Calculated properties

Task: estimate the PET-OMAD-S (machine-learned potential) result for niobium monophosphide (P63/mmc, no. 194).
Answer: unit cell volume 62.25 Å³ and number of atoms in the cell 4

Q: What does DFT (PBEsol) give for the iron arsenide FeAs4 (C2/c, no. 15)?
A: The unit cell volume (40 atoms) is 714.7 Å³.

Q: What does HSE06 hybrid DFT give for Li2HfTeO6 (R3, no. 146)?
A: The unit cell volume (hexagonal axes, 30 atoms) is 317.4 Å³.

Task: estimate the rSCAN result for NbN (Fm-3m).
Answer: unit cell volume 84.92 Å³, number of formula units Z 4 and volume per atom 10.61 Å³

Q: What does AM05 give for A15 wolfram?
A: The unit cell volume (8 atoms) is 127.2 Å³ and the volume per atom is 15.90 Å³.

Task: estimate the SevenNet-l3i5 (machine-learned potential) result for lithium aluminum disulfide (P3m1, no. 156).
Answer: unit cell volume 255.1 Å³ and number of formula units Z 3

Task: estimate the DFT (PBEsol) result for NaRh2O4H (P-3m1, no. 164).
Answer: unit cell volume (Z = 1) 79.04 Å³

Task: estimate the PET-OMat-S (machine-learned potential) result for TaVMoCu (F-43m).
Answer: unit cell volume (16 atoms) 240.6 Å³

Q: What does r2SCAN+rVV10 give for caesium dicyanamide (P1, no. 1)?
A: The unit cell volume is 207.8 Å³ and the number of atoms in the cell is 12.

Task: estimate the BEEF-vdW result for LaSeO3H (P21/m, no. 11).
Answer: unit cell volume 238.4 Å³ and number of formula units Z 2

Task: estimate the r2SCAN+D3(BJ) result for HfTiCl6 (P-31m).
Answer: unit cell volume (8 atoms) 197.8 Å³

Task: estimate the DFT (PBEsol) result for B2 BePd (Pm-3m).
Answer: unit cell volume (2 atoms) 22.05 Å³ and volume per atom 11.02 Å³

Task: estimate the r2SCAN meta-GGA result for Ra3BaSi2O4 (P21/m, no. 11).
Answer: unit cell volume 483.4 Å³ and number of atoms in the cell 20

Q: What does HSE06 hybrid DFT give for the silver zinc titanium selenide Ag2ZnTiSe4 (C2, no. 5)?
A: The unit cell volume (16 atoms) is 405.5 Å³.

Q: What does r2SCAN+D3(BJ) give for BaLaGeSn (Amm2, no. 38)?
A: The unit cell volume (8 atoms) is 258.4 Å³.

Q: What does HSE06 hybrid DFT give for Al2Ge2O7 (C2/c)?
A: The unit cell volume is 507.3 Å³, the number of formula units Z is 4 and the volume per atom is 11.53 Å³.

Task: estimate the MACE-MPA-0 (machine-learned potential) result for the beryllium mercury sulfide BeHg3S4 (P-43m, no. 215).
Answer: unit cell volume (8 atoms) 185.0 Å³

Task: estimate the r2SCAN+rVV10 result for zirconium triselenide (P21/m, no. 11).
Answer: unit cell volume 192.6 Å³, number of atoms in the cell 8 and volume per atom 24.07 Å³

Q: What does DFT (PBE) give for ordered Sn0.75Ge0.25O2 (Cmmm, no. 65)?
A: The unit cell volume is 284.9 Å³ and the number of atoms in the cell is 24.

Task: estimate the r2SCAN meta-GGA result for the niobium tungsten boride NbWB2 (Amm2, no. 38).
Answer: unit cell volume (Z = 2) 86.64 Å³ and volume per atom 10.83 Å³

Q: What does r2SCAN meta-GGA give for LaCBr (C2/m, no. 12)?
A: The unit cell volume (Z = 4) is 314.9 Å³.

Task: estimate the r2SCAN+rVV10 result for Ba3Tb2O5I2 (I4/mmm).
Answer: unit cell volume 550.6 Å³ and number of formula units Z 2

Q: What does HSE06 hybrid DFT give for the mercury cadmium sulfide Hg5CdS6 (Cm, no. 8)?
A: The unit cell volume is 621.4 Å³ and the number of atoms in the cell is 24.

Q: What does DFT (PBEsol) give for Mg6HfZr2In3 (C2/m)?
A: The unit cell volume (Z = 2) is 499.9 Å³.

Task: estimate the PET-OMAD-S+D3(BJ) (machine-learned potential) result for the cesium sodium lithium selenide Cs4NaLi3Se4 (I-42m, no. 121).
Answer: unit cell volume 650.1 Å³ and number of formula units Z 2

Q: What does revPBE give for half-Heusler titanium nickel stannide (F-43m, no. 216)?
A: The unit cell volume (12 atoms) is 214.6 Å³.

Q: What does MACE-MPA-0+D3(BJ) (machine-learned potential) give for the potassium barium mercury antimonide KBaHgSb (P4/nmm, no. 129)?
A: The unit cell volume (8 atoms) is 279.6 Å³ and the volume per atom is 34.95 Å³.

Task: estimate the HSE06 hybrid DFT result for Ta3Pd2PtIn3 (P-62m).
Answer: unit cell volume 159.1 Å³ and number of formula units Z 1

Q: What does PET-OMat-S (machine-learned potential) give for the scandium indium aluminum nitride Sc2InAl3N6 (Pm, no. 6)?
A: The unit cell volume (Z = 1) is 122.9 Å³.

Q: What does r2SCAN meta-GGA give for scheelite-type sodium lanthanum double tungstate (I-4, no. 82)?
A: The unit cell volume is 332.4 Å³ and the number of atoms in the cell is 24.

Q: What does r2SCAN+rVV10 give for the radium aluminum sulfide RaAl2S4 (Cccm, no. 66)?
A: The unit cell volume (Z = 4) is 742.3 Å³ and the volume per atom is 26.51 Å³.

Q: What does DFT (PBE) give for NiAs-type PtSn?
A: The unit cell volume (4 atoms) is 83.56 Å³.